- Cu2CdSiSe4 [Pmn21], Cd vacancy, in the growth that favours it most: r²SCAN with HSE06 band edges (remark: further charges may be stable) defect formation energy E^f for a mid-gap Fermi level 0.75 eV
- In2AlAs3 [I-4m2], tin at the indium position, defect formation energy minimized over growth conditions: r²SCAN+rVV10 with HSE06 band edges defect formation energy E^f for a mid-gap Fermi level 0.00 eV
- Ag2Ti4O9 [C2/m], vacancy on the titanium sublattice, 4i site, fractional coordinates 0.3, 0, 0.61, in equilibrium with the competing phases the host would decompose into: r²SCAN with HSE06 band edges defect formation energy E^f for a mid-gap Fermi level -0.56 eV
- cadmium diphosphide [I4_122], vacancy on the phosphorus sublattice, defect formation energy minimized over growth conditions: r²SCAN with HSE06 band edges (remark: further charges may be stable) defect formation energy E^f for a mid-gap Fermi level 1.42 eV
- K2NiF4-type rubidium tetrachlorocadmate, thulium at the cadmium position, defect formation energy minimized over growth conditions: r²SCAN+rVV10 with HSE06 band edges (remark: further charges may be stable) defect formation energy E^f for a mid-gap Fermi level -0.44 eV
- Ge2ON2 [Cmc2_1], aluminum at the germanium position, Δμ from equilibrium with the host's decomposition products: r²SCAN with HSE06 band edges (remark: further charges may be stable) defect formation energy E^f for a mid-gap Fermi level 1.98 eV
- AcSF [P4/nmm], interstitial Ac, in the growth that favours it most: r²SCAN with HSE06 band edges (remark: further charges may be stable) defect formation energy E^f for a mid-gap Fermi level 2.64 eV
- Zr2N2Se [P63/mmc], interstitial N, in the growth that favours it most: r²SCAN with HSE06 band edges defect formation energy E^f for a mid-gap Fermi level 4.43 eV
- CsAg5Te3 [P4_2/mnm], neodymium at the silver position, 4g site at (0.18, 0.82, 0), under growth conditions most favorable to the defect: r²SCAN+rVV10 with HSE06 band edges (remark: further charges may be stable) defect formation energy E^f for a mid-gap Fermi level 1.57 eV
- KSc2F7 [Cmmm], interstitial scandium, defect formation energy minimized over growth conditions: r²SCAN with HSE06 band edges (remark: further charges may be stable) defect formation energy E^f for a mid-gap Fermi level -5.45 eV
- PZT 20/80 [Cmm2], bismuth at the lead position, crystallographic site 4e at (0, 0.2, -0.01), synthesis conditions most favoring the defect: r²SCAN with HSE06 band edges (remark: further charges may be stable) defect formation energy E^f for a mid-gap Fermi level -0.15 eV
- MgZn7O8 [Cm], cobalt at the magnesium position, defect formation energy minimized over growth conditions: r²SCAN with HSE06 band edges defect formation energy E^f for a mid-gap Fermi level 0.03 eV